First-principles data

C15 ZrZn2 | optB88-vdW | ΔE_f -0.29 eV/atom [experimental value: formation enthalpy = -148 kJ/mol (298 K)]
BiOAt [P4/nmm] | r2SCAN+rVV10 | mean atomic volume 25.7 Å3/atom
C6H14CuN4O12 [P-1, No. 2] | r2SCAN+rVV10 | energy above the ground-state hull 70 meV per atom | E_coh 4.55 eV/atom | D_calc 2.08 g/cm3
LaRuAl [Pnma, No. 62] | DFT (r2SCAN) | 5d orbital population per La atom (occupied states) 2.2 | barycentre of the filled part of the La 5d band referenced to the Fermi energy -2.38 eV | 4f orbital population per La atom (occupied states) 0.2 | barycentre of the filled part of the La 4f band referenced to the Fermi energy -1.46 eV | 4d orbital population per Ru atom (occupied states) 7.5 | barycentre of the filled part of the Ru 4d band referenced to the Fermi energy -1.83 eV
MnFe3Si4 [R3], (01-12) surface | DFT (r2SCAN) | specific surface energy 1.91 J/m²
CeAgF5 [C2/c, No. 15] | DFT (r2SCAN) | CB1–CB2 separation 0.00 eV | hole eff. mass 14 m_e | m*_DOS,h 13 m_e | effective density of states in the valence band at 300 K 1.1e+21 per cm³ | valence-band separation E_v1 − E_v2 0.00 eV
A15 Cr3Ge, cadmium replacing germanium, substitution level 1/8 | r2SCAN+SOC | ΔE_sub 3.01 eV
ZnNpO4 [Cmmm, No. 65] | DFT (r2SCAN) | magnitude of the Np spin magnetic moment with spin-orbit coupling 0.85 μB